DFT results

With DFT (r2SCAN), we obtain for RhPd14Ga (Amm2) a 4d orbital population per Rh atom (occupied states) of 8.2, a band center ε_4d − EF of occupied Rh states of -2.43 eV, a 4d orbital population per Pd atom (occupied states) of 9.3, a band center ε_4d − EF of occupied Pd states of -2.63 eV, a 4s orbital population per Ga atom (occupied states) of 1.1 and a band center ε_4s − EF of occupied Ga states of -7.07 eV.